DFT results

We ran r2SCAN on Y3PdCd3Ge2 in P-62m, No. 189 and found that its colour CIELAB (L*) is 73, its colour CIELAB (a*) is 5, its colour CIELAB (b*) is -6 and its colour CIELAB (C*) is 8.
When HfNiRhZn in I-4m2, No. 119 is calculated with r2SCAN, the colour CIELAB (L*) is 75, the colour CIELAB (a*) is 3, the colour CIELAB (b*) is 3 and the colour CIELAB (C*) is 4.
When Ca8PdGa2 in C2/m is calculated with r2SCAN, the colour CIELAB (L*) is 78, the colour CIELAB (a*) is 0.00, the colour CIELAB (b*) is 1 and the colour CIELAB (C*) is 1.
We ran r2SCAN on YNiPd2Ga4 in R-3m and found that its colour CIELAB (L*) is 75, its colour CIELAB (a*) is 1, its colour CIELAB (b*) is 2 and its colour CIELAB (C*) is 2.